Computed values

We ran r²SCAN+rVV10 on monoclinic sodium orthoantimonate (space group P2/c, monoclinic) and found that its magnetic moment is 0.00 μB per formula unit. We ran PBE on hexagonal MgMn$_{6}$Ga$_{3}$As$_{3}$ (space group P$\bar{6}$m2, hexagonal) (remark: another spin order may be lower) and found that its magnetic moment is 12.72 μB per formula unit. When K2SO4 (space group Fd-3m) is calculated with r²SCAN, the magnetic moment is 0.00 μB per formula unit. When hexagonal Sr$_{2}$Au$_{6}$Si$_{3}$ (space group P$\bar{6}$2m, hexagonal) is calculated with r²SCAN, the magnetic moment is 0.00 μB per formula unit. We ran r²SCAN+rVV10 on hexagonal KMo$_{3}$S$_{3}$ (space group P6$_{3}$/m, hexagonal) and found that its magnetic moment is 0.00 μB per formula unit. We ran r²SCAN+rVV10 on monoclinic AgCu$_{2}$PO$_{4}$ (space group P2/c, monoclinic) and found that its magnetic moment is 0.00 μB per formula unit. We ran r²SCAN on orthorhombic ZrTiVO$_{6}$ (space group Pca2$_{1}$, orthorhombic) (remark: the magnetic order is undecided) and found that its magnetic moment is 1.00 μB per formula unit. When trigonal potassium bismuthate (space group P$\bar{3}$1c, trigonal) is calculated with HSE06, the magnetic moment is 0.00 μB per formula unit. When hexagonal MoRu$_{7}$ (space group P$\bar{6}$m2, hexagonal) is calculated with r²SCAN, the magnetic moment is 0.00 μB per formula unit. When LaRu2Ga3 (space group P6/mmm) is calculated with r²SCAN, the magnetic moment is 0.00 μB per formula unit. We ran PBE on cubic Cs$_{2}$LiMoF$_{6}$ (space group Fm$\bar{3}$m, cubic) (remark: other calculations of this phase find no net moment) and found that its magnetic moment is 3.0 μB per formula unit. When tetragonal EuCuAs (space group I4$_{1}$md, tetragonal) is calculated with r²SCAN, the magnetic moment is 7.00 μB per formula unit. We ran PBEsol+SOC on tetragonal TbMn$_{2}$B$_{2}$ (space group I4/mmm, tetragonal) (remark: not the ground state) and found that its magnetic moment is 7.78 μB per formula unit. When cubic BaSnO3 (space group Pm-3m) is calculated with HSE06, the magnetic moment is 0.00 μB per formula unit. We ran r²SCAN on monoclinic KGaGeS$_{4}$ (space group P2$_{1}$, monoclinic) and found that its magnetic moment is 0.00 μB per formula unit. We ran HSE06 on tetragonal LaCo$_{2}$SiAs (space group I4mm, tetragonal) (remark: doubtful: the cell isn't fully relaxed; another spin order may be lower) and found that its magnetic moment is 3.06 μB per formula unit. When triclinic PdTeSe$_{4}$ (space group P$\bar{1}$, triclinic) is calculated with r²SCAN+rVV10, the magnetic moment is 0.00 μB per formula unit. When orthorhombic MoWO$_{5}$ (space group Amm2, orthorhombic) is calculated with PBE (remark: another spin order may be lower), the magnetic moment is 0.99 μB per formula unit. We ran r²SCAN on cubic zinc sulfate (space group F$\bar{4}$3m, cubic) and found that its magnetic moment is 0.00 μB per formula unit. We ran r²SCAN on rhombohedral scandium oxide (space group R$\bar{3}$c, rhombohedral) and found that its magnetic moment is 0.00 μB per formula unit. We ran PBE on monoclinic LaTiTaO$_{6}$ (space group C2/c, monoclinic) and found that its magnetic moment is 0.00 μB per formula unit. When trigonal Ba$_{3}$ZnTiWO$_{9}$ (space group P3m1, trigonal) is calculated with HSE06, the magnetic moment is 0.00 μB per formula unit. We ran r²SCAN on tetragonal TiPd$_{8}$Zn$_{7}$ (space group P4/mmm, tetragonal) and found that its magnetic moment is 0.00 μB per formula unit. When triclinic BiAlO$_{3}$ (space group P$\bar{1}$, triclinic) is calculated with r²SCAN, the magnetic moment is 0.00 μB per formula unit.